Simulation summary

hexagonal intermetallic Y6IrBi2 (space group P-62m, hexagonal)
functional: r2SCAN+rVV10
ΔE_hull: 18 meV atom⁻¹
cohesive energy Ec: 5.10 eV atom⁻¹
density of states at the Fermi energy: 0.46 per eV per atom
unrenormalised electronic heat capacity coefficient: 9.72 mJ/(mol K²)
crystal density: 7.55 g/cm³
SOC-corrected formation energy: -0.772 eV atom⁻¹

cubic silver zirconium fluoride (Ag3ZrF8) (space group Pm-3m, cubic)
functional: r2SCAN
ΔE_hull: 58 meV atom⁻¹
cohesive energy Ec: 4.15 eV atom⁻¹
density of states at the Fermi energy: 0.70 per eV per atom
unrenormalised electronic heat capacity coefficient: 19.8 mJ/(mol K²)
crystal density: 5.82 g/cm³

WRhPt (space group Imm2)
functional: r2SCAN
ΔE_hull: 0.0 meV atom⁻¹
cohesive energy Ec: 6.67 eV atom⁻¹
density of states at the Fermi energy: 0.53 per eV per atom
unrenormalised electronic heat capacity coefficient: 3.75 mJ/(mol K²)
crystal density: 18.1 g/cm³
SOC-corrected formation energy: -0.293 eV atom⁻¹

monoclinic intermetallic BaSr3Zn (space group C2/m, monoclinic)
functional: r2SCAN
ΔE_hull: 46 meV atom⁻¹
cohesive energy Ec: 1.82 eV atom⁻¹
density of states at the Fermi energy: 0.72 per eV per atom
unrenormalised electronic heat capacity coefficient: 8.50 mJ/(mol K²)
crystal density: 3.10 g/cm³

hexagonal barium tin germanide (Ba6Sn2Ge) (space group P-62m, hexagonal)
functional: r2SCAN
ΔE_hull: 35 meV atom⁻¹
cohesive energy Ec: 3.20 eV atom⁻¹
density of states at the Fermi energy: 0.02 per eV per atom
unrenormalised electronic heat capacity coefficient: 0.45 mJ/(mol K²)
crystal density: 4.94 g/cm³
SOC-corrected formation energy: -0.692 eV atom⁻¹

tetragonal intermetallic V8Sn (space group I4/mmm, tetragonal)
functional: r2SCAN
ΔE_hull: 32 meV atom⁻¹
cohesive energy Ec: 4.55 eV atom⁻¹
density of states at the Fermi energy: 1.00 per eV per atom
unrenormalised electronic heat capacity coefficient: 21.24 mJ/(mol K²)
crystal density: 6.82 g/cm³
SOC-corrected formation energy: -0.033 eV atom⁻¹

Cu8Ga3 (space group C2/m)
functional: r2SCAN
ΔE_hull: 14 meV atom⁻¹
cohesive energy Ec: 3.70 eV atom⁻¹
density of states at the Fermi energy: 0.27 per eV per atom
unrenormalised electronic heat capacity coefficient: 6.9 mJ/(mol K²)
crystal density: 8.86 g/cm³

MgInGa2 (space group Pmmn)
functional: r2SCAN
ΔE_hull: 109 meV atom⁻¹
cohesive energy Ec: 2.45 eV atom⁻¹
density of states at the Fermi energy: 0.38 per eV per atom
unrenormalised electronic heat capacity coefficient: 3.56 mJ/(mol K²)
crystal density: 5.66 g/cm³